First-principles data

Compound, Space group, Method, Result
hexagonal BaSnSb, "P-6m2, No. 187", r2SCAN+rVV10, Ba 5d PDOS at E_F (states/eV/Ba atom) 0.35; Sn 5s PDOS at E_F (states/eV/Sn atom) 0.078; Sn 5p PDOS at E_F (states/eV/Sn atom) 0.50; Sb 5s PDOS at E_F (states/eV/Sb atom) 0.050; Sb 5p PDOS at E_F (states/eV/Sb atom) 0.31
hexagonal V4GeSiC2, "P-6m2, No. 187", r2SCAN, V 3d PDOS at E_F (states/eV/V atom) 0.99; Ge 4s PDOS at E_F (states/eV/Ge atom) 0.052; Ge 4p PDOS at E_F (states/eV/Ge atom) 0.17; Si 3p PDOS at E_F (states/eV/Si atom) 0.18; C 2p PDOS at E_F (states/eV/C atom) 0.060